Computed values

Crystal & Symmetry & System & Theory & Remark & Result \\
\hline
BiIn2Te4 & P4/nnc & electrons & HSE06 + spin-orbit coupling & - & Seebeck coefficient S at T = 600 K and doping concentration 1e+18 cm⁻³ -700 μV/K; Seebeck coefficient S at T = 600 K and doping concentration 1e+19 cm⁻³ -502 μV/K; Seebeck coefficient S at T = 600 K and doping concentration 1e+20 cm⁻³ -303 μV/K; Seebeck coefficient S at T = 600 K and doping concentration 1e+21 cm⁻³ -102 μV/K \\
MgAgAs-type SnAuHo & - & electron carriers & HSE06 & - & Seebeck coefficient S at T = 600 K and doping concentration 1e+18 cm⁻³ -18 μV/K; Seebeck coefficient S at T = 600 K and doping concentration 1e+19 cm⁻³ -127 μV/K; Seebeck coefficient S at T = 600 K and doping concentration 1e+20 cm⁻³ -198 μV/K; Seebeck coefficient S at T = 600 K and doping concentration 1e+21 cm⁻³ -60 μV/K \\
Ca3Al3NbSi2O14 & P321 & holes & r²SCAN + spin-orbit coupling & The holes are so heavy that they may hop rather than move in bands, which the calculation assumes & Seebeck coefficient S at T = 600 K and doping concentration 1e+18 cm⁻³ 823 μV/K; Seebeck coefficient S at T = 600 K and doping concentration 1e+19 cm⁻³ 625 μV/K; Seebeck coefficient S at T = 600 K and doping concentration 1e+20 cm⁻³ 426 μV/K; Seebeck coefficient S at T = 600 K and doping concentration 1e+21 cm⁻³ 229 μV/K \\
Tl3SbS4 & P-1 & electron carriers & HSE06 + spin-orbit coupling & - & Seebeck coefficient S at T = 600 K and doping concentration 1e+18 cm⁻³ -524 μV/K; Seebeck coefficient S at T = 600 K and doping concentration 1e+19 cm⁻³ -329 μV/K; Seebeck coefficient S at T = 600 K and doping concentration 1e+20 cm⁻³ -156 μV/K; Seebeck coefficient S at T = 600 K and doping concentration 1e+21 cm⁻³ -58 μV/K \\
Li2VO6P & Pna2_1 & electron carriers & r²SCAN + spin-orbit coupling & The electrons are so heavy that they may hop rather than move in bands, which the calculation assumes & Seebeck coefficient S at T = 600 K and doping concentration 1e+18 cm⁻³ -800 μV/K; Seebeck coefficient S at T = 600 K and doping concentration 1e+19 cm⁻³ -602 μV/K; Seebeck coefficient S at T = 600 K and doping concentration 1e+20 cm⁻³ -403 μV/K; Seebeck coefficient S at T = 600 K and doping concentration 1e+21 cm⁻³ -203 μV/K \\
Sr4Al6WO16 & I-43m & holes & HSE06 + spin-orbit coupling & - & Seebeck coefficient S at T = 600 K and doping concentration 1e+18 cm⁻³ 667 μV/K; Seebeck coefficient S at T = 600 K and doping concentration 1e+19 cm⁻³ 469 μV/K; Seebeck coefficient S at T = 600 K and doping concentration 1e+20 cm⁻³ 274 μV/K; Seebeck coefficient S at T = 600 K and doping concentration 1e+21 cm⁻³ 98 μV/K \\
BiNbO4 & C2/c & holes & r²SCAN + spin-orbit coupling & - & Seebeck coefficient S at T = 600 K and doping concentration 1e+18 cm⁻³ 695 μV/K; Seebeck coefficient S at T = 600 K and doping concentration 1e+19 cm⁻³ 497 μV/K; Seebeck coefficient S at T = 600 K and doping concentration 1e+20 cm⁻³ 302 μV/K; Seebeck coefficient S at T = 600 K and doping concentration 1e+21 cm⁻³ 119 μV/K \\
α-RbN3 & I4/mcm & holes & r²SCAN + spin-orbit coupling & - & Seebeck coefficient S at T = 600 K and doping concentration 1e+18 cm⁻³ 755 μV/K; Seebeck coefficient S at T = 600 K and doping concentration 1e+19 cm⁻³ 557 μV/K; Seebeck coefficient S at T = 600 K and doping concentration 1e+20 cm⁻³ 360 μV/K; Seebeck coefficient S at T = 600 K and doping concentration 1e+21 cm⁻³ 177 μV/K \\
LiCa2C3H & P4/mbm & hole transport & r²SCAN + spin-orbit coupling & - & Seebeck coefficient S at T = 600 K and doping concentration 1e+18 cm⁻³ 490 μV/K; Seebeck coefficient S at T = 600 K and doping concentration 1e+19 cm⁻³ 295 μV/K; Seebeck coefficient S at T = 600 K and doping concentration 1e+20 cm⁻³ 127 μV/K; Seebeck coefficient S at T = 600 K and doping concentration 1e+21 cm⁻³ 70 μV/K \\
Mg2Ba3Sb4 & C2/m & hole transport & r²SCAN + spin-orbit coupling & The undoped crystal's own electrons and holes change the coefficient by 10 μV/K or more up to 10²⁰ per cm³ at 300 K, up to 10²⁰ at 600 K and up to 10²⁰ at 900 K, and the second set's often at heavier doping and lower temperature too. Those values, of which some even have their sign reversed, hang on the overlap, and on giving electrons and holes the same relaxation time. r2SCAN can close a real gap. HSE06 gives these bands no gap & Seebeck coefficient S at T = 600 K and doping concentration 1e+18 cm⁻³ -21 μV/K; Seebeck coefficient S at T = 600 K and doping concentration 1e+19 cm⁻³ -18 μV/K; Seebeck coefficient S at T = 600 K and doping concentration 1e+20 cm⁻³ 12 μV/K \\
Bi2TeS2 & R3m & electron carriers & r²SCAN + spin-orbit coupling & The undoped crystal's own electrons and holes change the coefficient by 10 μV/K or more up to 10¹⁹ per cm³ at 600 K and up to 10¹⁹ at 900 K, and the second set's often at heavier doping and lower temperature too. Those values hang on the gap, and on giving electrons and holes the same relaxation time. r2SCAN usually makes a gap too narrow. HSE06 gives these bands a gap of 0.31 eV & Seebeck coefficient S at T = 600 K and doping concentration 1e+18 cm⁻³ -111 μV/K; Seebeck coefficient S at T = 600 K and doping concentration 1e+19 cm⁻³ -190 μV/K; Seebeck coefficient S at T = 600 K and doping concentration 1e+20 cm⁻³ -104 μV/K \\
BeZnS2 & Pmn2_1 & electron carriers & HSE06 + spin-orbit coupling & - & Seebeck coefficient S at T = 600 K and doping concentration 1e+18 cm⁻³ -512 μV/K; Seebeck coefficient S at T = 600 K and doping concentration 1e+19 cm⁻³ -319 μV/K; Seebeck coefficient S at T = 600 K and doping concentration 1e+20 cm⁻³ -161 μV/K; Seebeck coefficient S at T = 600 K and doping concentration 1e+21 cm⁻³ -55 μV/K \\
V2Nb2BaO11 & R-3m & hole transport & HSE06 + spin-orbit coupling & - & Seebeck coefficient S at T = 600 K and doping concentration 1e+18 cm⁻³ 722 μV/K; Seebeck coefficient S at T = 600 K and doping concentration 1e+19 cm⁻³ 524 μV/K; Seebeck coefficient S at T = 600 K and doping concentration 1e+20 cm⁻³ 330 μV/K; Seebeck coefficient S at T = 600 K and doping concentration 1e+21 cm⁻³ 169 μV/K \\
Pt3CaO6 & Cmmm & hole transport & r²SCAN + spin-orbit coupling & The undoped crystal's own electrons and holes change the coefficient by 10 μV/K or more up to 10¹⁸ per cm³ at 300 K, up to 10²⁰ at 600 K and up to 10²⁰ at 900 K, and the second set's often at heavier doping and lower temperature too. Those values hang on the gap, and on giving electrons and holes the same relaxation time. r2SCAN usually makes a gap too narrow. HSE06 gives these bands a gap of 1.02 eV & Seebeck coefficient S at T = 600 K and doping concentration 1e+18 cm⁻³ 211 μV/K; Seebeck coefficient S at T = 600 K and doping concentration 1e+19 cm⁻³ 235 μV/K; Seebeck coefficient S at T = 600 K and doping concentration 1e+20 cm⁻³ 284 μV/K; Seebeck coefficient S at T = 600 K and doping concentration 1e+21 cm⁻³ 106 μV/K \\
ZnWO4 & P21/c & holes & r²SCAN + spin-orbit coupling & The undoped crystal's own electrons and holes change the coefficient by 10 μV/K or more up to 10¹⁸ per cm³ at 900 K, and the second set's often at heavier doping and lower temperature too. Those values hang on the gap, and on giving electrons and holes the same relaxation time. r2SCAN usually makes a gap too narrow. HSE06 gives these bands a gap of 2.03 eV & Seebeck coefficient S at T = 600 K and doping concentration 1e+18 cm⁻³ 578 μV/K; Seebeck coefficient S at T = 600 K and doping concentration 1e+19 cm⁻³ 382 μV/K; Seebeck coefficient S at T = 600 K and doping concentration 1e+20 cm⁻³ 204 μV/K; Seebeck coefficient S at T = 600 K and doping concentration 1e+21 cm⁻³ 109 μV/K \\
PZO (PbZrO3) & Cm & hole transport & HSE06 + spin-orbit coupling & - & Seebeck coefficient S at T = 600 K and doping concentration 1e+18 cm⁻³ 610 μV/K; Seebeck coefficient S at T = 600 K and doping concentration 1e+19 cm⁻³ 414 μV/K; Seebeck coefficient S at T = 600 K and doping concentration 1e+20 cm⁻³ 234 μV/K; Seebeck coefficient S at T = 600 K and doping concentration 1e+21 cm⁻³ 103 μV/K \\
RhBiS & P2_13 & electron carriers & HSE06 + spin-orbit coupling & - & Seebeck coefficient S at T = 600 K and doping concentration 1e+18 cm⁻³ -621 μV/K; Seebeck coefficient S at T = 600 K and doping concentration 1e+19 cm⁻³ -538 μV/K; Seebeck coefficient S at T = 600 K and doping concentration 1e+20 cm⁻³ -342 μV/K; Seebeck coefficient S at T = 600 K and doping concentration 1e+21 cm⁻³ -154 μV/K \\
Li3AlMo2O14As2 & P-1 & electron carriers & r²SCAN + spin-orbit coupling & - & Seebeck coefficient S at T = 600 K and doping concentration 1e+18 cm⁻³ -767 μV/K; Seebeck coefficient S at T = 600 K and doping concentration 1e+19 cm⁻³ -569 μV/K; Seebeck coefficient S at T = 600 K and doping concentration 1e+20 cm⁻³ -370 μV/K; Seebeck coefficient S at T = 600 K and doping concentration 1e+21 cm⁻³ -174 μV/K \\
pyrite-type magnesium ditelluride & - & electron carriers & HSE06 + spin-orbit coupling & - & Seebeck coefficient S at T = 600 K and doping concentration 1e+18 cm⁻³ -625 μV/K; Seebeck coefficient S at T = 600 K and doping concentration 1e+19 cm⁻³ -430 μV/K; Seebeck coefficient S at T = 600 K and doping concentration 1e+20 cm⁻³ -256 μV/K; Seebeck coefficient S at T = 600 K and doping concentration 1e+21 cm⁻³ -113 μV/K \\
defect chalcopyrite zinc indium telluride & - & hole transport & HSE06 + spin-orbit coupling & - & Seebeck coefficient S at T = 600 K and doping concentration 1e+18 cm⁻³ 558 μV/K; Seebeck coefficient S at T = 600 K and doping concentration 1e+19 cm⁻³ 363 μV/K; Seebeck coefficient S at T = 600 K and doping concentration 1e+20 cm⁻³ 184 μV/K; Seebeck coefficient S at T = 600 K and doping concentration 1e+21 cm⁻³ 63 μV/K \\
lithium cadmium borate (LiCdBO3) & P-1 & electron carriers & HSE06 + spin-orbit coupling & - & Seebeck coefficient S at T = 600 K and doping concentration 1e+18 cm⁻³ -490 μV/K; Seebeck coefficient S at T = 600 K and doping concentration 1e+19 cm⁻³ -295 μV/K; Seebeck coefficient S at T = 600 K and doping concentration 1e+20 cm⁻³ -122 μV/K \\
ZnMg2N2 & C2/m & hole transport & r²SCAN + spin-orbit coupling & The undoped crystal's own electrons and holes change the coefficient by 10 μV/K or more up to 10¹⁹ per cm³ at 900 K, and the second set's often at heavier doping and lower temperature too. Those values hang on the gap, and on giving electrons and holes the same relaxation time. r2SCAN usually makes a gap too narrow. HSE06 gives these bands a gap of 1.71 eV & Seebeck coefficient S at T = 600 K and doping concentration 1e+18 cm⁻³ 816 μV/K; Seebeck coefficient S at T = 600 K and doping concentration 1e+19 cm⁻³ 618 μV/K; Seebeck coefficient S at T = 600 K and doping concentration 1e+20 cm⁻³ 419 μV/K; Seebeck coefficient S at T = 600 K and doping concentration 1e+21 cm⁻³ 220 μV/K \\
MgGaAlTeSe3 & P1 & electrons & HSE06 + spin-orbit coupling & - & Seebeck coefficient S at T = 600 K and doping concentration 1e+18 cm⁻³ -451 μV/K; Seebeck coefficient S at T = 600 K and doping concentration 1e+19 cm⁻³ -267 μV/K; Seebeck coefficient S at T = 600 K and doping concentration 1e+20 cm⁻³ -139 μV/K; Seebeck coefficient S at T = 600 K and doping concentration 1e+21 cm⁻³ -60 μV/K \\
SnAlSe & R-3m & electron carriers & HSE06 + spin-orbit coupling & - & Seebeck coefficient S at T = 600 K and doping concentration 1e+19 cm⁻³ -18 μV/K; Seebeck coefficient S at T = 600 K and doping concentration 1e+20 cm⁻³ -31 μV/K; Seebeck coefficient S at T = 600 K and doping concentration 1e+21 cm⁻³ -60 μV/K \\
Rb2LiAsO4 & Cmc21 & electrons & r²SCAN + spin-orbit coupling & - & Seebeck coefficient S at T = 600 K and doping concentration 1e+18 cm⁻³ -485 μV/K; Seebeck coefficient S at T = 600 K and doping concentration 1e+19 cm⁻³ -290 μV/K; Seebeck coefficient S at T = 600 K and doping concentration 1e+20 cm⁻³ -118 μV/K \\
Ca3LiSbO6 & R-3c & hole transport & r²SCAN + spin-orbit coupling & - & Seebeck coefficient S at T = 600 K and doping concentration 1e+18 cm⁻³ 834 μV/K; Seebeck coefficient S at T = 600 K and doping concentration 1e+19 cm⁻³ 636 μV/K; Seebeck coefficient S at T = 600 K and doping concentration 1e+20 cm⁻³ 437 μV/K; Seebeck coefficient S at T = 600 K and doping concentration 1e+21 cm⁻³ 241 μV/K \\
AuInSnSe3 & Cmcm & holes & r²SCAN + spin-orbit coupling & The undoped crystal's own electrons and holes change the coefficient by 10 μV/K or more up to 10¹⁹ per cm³ at 600 K and up to 10¹⁹ at 900 K, and the second set's often at heavier doping and lower temperature too. Those values hang on the gap, and on giving electrons and holes the same relaxation time. r2SCAN usually makes a gap too narrow. HSE06 gives these bands a gap of 0.63 eV & Seebeck coefficient S at T = 600 K and doping concentration 1e+18 cm⁻³ 121 μV/K; Seebeck coefficient S at T = 600 K and doping concentration 1e+19 cm⁻³ 306 μV/K; Seebeck coefficient S at T = 600 K and doping concentration 1e+20 cm⁻³ 146 μV/K; Seebeck coefficient S at T = 600 K and doping concentration 1e+21 cm⁻³ 36 μV/K \\
CdC2O4·3H2O & P-1 & electron carriers & HSE06 + spin-orbit coupling & The electrons are so heavy that they may hop rather than move in bands, which the calculation assumes & Seebeck coefficient S at T = 600 K and doping concentration 1e+18 cm⁻³ -783 μV/K; Seebeck coefficient S at T = 600 K and doping concentration 1e+19 cm⁻³ -584 μV/K; Seebeck coefficient S at T = 600 K and doping concentration 1e+20 cm⁻³ -385 μV/K; Seebeck coefficient S at T = 600 K and doping concentration 1e+21 cm⁻³ -183 μV/K \\
MgCu2SiTeSe3 & Cm & hole transport & HSE06 + spin-orbit coupling & - & Seebeck coefficient S at T = 600 K and doping concentration 1e+18 cm⁻³ 614 μV/K; Seebeck coefficient S at T = 600 K and doping concentration 1e+19 cm⁻³ 419 μV/K; Seebeck coefficient S at T = 600 K and doping concentration 1e+20 cm⁻³ 245 μV/K; Seebeck coefficient S at T = 600 K and doping concentration 1e+21 cm⁻³ 118 μV/K \\
AlInCu2S4 & I-42m & electron carriers & HSE06 + spin-orbit coupling & - & Seebeck coefficient S at T = 600 K and doping concentration 1e+18 cm⁻³ -395 μV/K; Seebeck coefficient S at T = 600 K and doping concentration 1e+19 cm⁻³ -206 μV/K; Seebeck coefficient S at T = 600 K and doping concentration 1e+20 cm⁻³ -70 μV/K \\
NaGeTaO5 & C2/c & electron carriers & HSE06 + spin-orbit coupling & - & Seebeck coefficient S at T = 600 K and doping concentration 1e+18 cm⁻³ -562 μV/K; Seebeck coefficient S at T = 600 K and doping concentration 1e+19 cm⁻³ -365 μV/K; Seebeck coefficient S at T = 600 K and doping concentration 1e+20 cm⁻³ -185 μV/K; Seebeck coefficient S at T = 600 K and doping concentration 1e+21 cm⁻³ -81 μV/K \\
orthorhombic bismuth(III) selenide & - & electron carriers & HSE06 + spin-orbit coupling & - & Seebeck coefficient S at T = 600 K and doping concentration 1e+18 cm⁻³ -565 μV/K; Seebeck coefficient S at T = 600 K and doping concentration 1e+19 cm⁻³ -367 μV/K; Seebeck coefficient S at T = 600 K and doping concentration 1e+20 cm⁻³ -177 μV/K; Seebeck coefficient S at T = 600 K and doping concentration 1e+21 cm⁻³ -52 μV/K \\